First-principles data

Tl2AgUBr8 (P2/m, monoclinic) / r2SCAN+U / electron effective mass at 9° from the normal to the ab plane 14 m0 / me* along b 29 m0
TbPdGa (Pnma, orthorhombic) / r2SCAN / λe-ph 0.57 / Σλ_ν/λ for the three lowest phonon branches (ν = 1–3) 32 % / superconducting transition temperature neglecting 4f magnetic moments 1.2 K / superconducting critical temperature Tc in anisotropic theory with 4f magnetism ignored 1.2 K / Tc (McMillan, no 4f moments) 1.4 K / Allen–Dynes Tc neglecting 4f magnetic moments 1.4 K